At the WC level, B2 USb shows a total magnetic moment per formula unit of 2.77 μB. At the PBEsol level, Ni9PdFeMn (Amm2) (remark: another spin order may be lower) shows a total magnetic moment per formula unit of 11.52 μB.